{"formula": "PbBiO2Br", "sg": "I4mm", "xc": "HSE06 with spin-orbit coupling", "valley splitting of the valence edge in HSE06 [meV]": 53}